First-principles data

r2SCAN+rVV10 gives orthorhombic Cs2PtSb2 (Cmcm, #63) a ΔE_f of -0.61 eV per atom.